First-principles data

With rVV10, we obtain for diindium pentatelluride (C2/m) (+2.25% uniaxial deformation along [010], cell otherwise fixed) a calculated E_gap of 0.5 eV. Calculations on MgTiNiCu (F-43m) with r2SCAN yield a Ti 3d orbital occupancy per atom of 3.1, a DOS-weighted average of E − E_F over occupied Ti 3d states of -1.90 eV, a Ni 3d orbital occupancy per atom of 8.9, a DOS-weighted average of E − E_F over occupied Ni 3d states of -2.01 eV, a Cu 3d orbital occupancy per atom of 9.7 and a DOS-weighted average of E − E_F over occupied Cu 3d states of -3.53 eV. With HSE06, we obtain for Cu2ZnIn2S5 (Cm) a calculated min. direct gap of 1.17 eV. With r2SCAN+rVV10, we obtain for La6GeAs3S2 (C2/m) an electronic DOS at the Fermi energy of 0.22 per eV per atom. With optB88-vdW, we obtain for Sc4SiPS2 (Fmmm) a density of electronic states g(E) within roughly 0.4 eV on either side of the Fermi level of 0.287 states/eV per atom. With r2SCAN, we obtain for Fe3Co3Ni2 (Immm) a cell volume per atom of 11 Å³ per atom. With r2SCAN+U shifted to the HSE06 gap, we obtain for Li4Mn3Cr(PO4)4 (Pm) a direct-transition absorption onset at α = 1 × 10⁴ cm⁻¹ of 3.73 eV, a calculated blueshift of the absorption onset from the bandgap of 0.00 eV, a direct-transition absorption onset at α = 10 × 10⁴ cm⁻¹ of 7.78 eV, a direct optical absorption coefficient α at λ = 589 nm of 0.00 per μm and a photovoltaic efficiency limit of a 0.5 μm film from direct optical transitions of 0.3 %. Calculations on Li2BiPuO6 (R-3) with r2SCAN shifted to the HSE06 gap yield a zero-frequency electronic refractive index of 2.58, an optical dielectric constant of 6.64, a refractive index at a wavelength of 589 nm of 3.36, a long-wavelength Δn of 0.096, an optical anisotropy Δn (589 nm) of 0.630 and a direct-transition absorption onset at α = 1 × 10⁴ cm⁻¹ of 2.11 eV. With r2SCAN+rVV10 with HSE06 band edges, we obtain for the zinc vacancy (VZn) in HgZnSe2 (Pna21) a ZPL position for electron capture by a center of charge +2 of 0.54 eV, a Franck–Condon shift for electron capture at charge +2 of 0.86 eV, a mean phonon energy ħω for electron capture at q = +2 of 13 meV, a lower limit of the Huang-Rhys parameter for electron capture at q = +2 of 63.8 and a classical barrier for nonradiative electron capture in the +2 charge state of 0.03 eV. With r2SCAN, we obtain for the V4GaAlN2(0001) surface (P-6m2) (terminated by half a layer of Ga over V) a half the trace of the surface stress tensor (tensile positive) of 1.3 N/m. Calculations on Ca3Y2Mg4 (P-3m1) with r2SCAN yield a mean net atomic charge of Ca from Bader analysis of 1.18 e, a mean net atomic charge of Y from Bader analysis of 0.52 e and a mean net atomic charge of Mg from Bader analysis of -1.15 e. With r2SCAN+rVV10, we obtain for P63/mmc V2GaC(0001) on I41/amd TiO2(101) a shortest nearest-neighbour distance across the interface of 1.84 Å and a dipole potential step across the interface of -0.205 eV.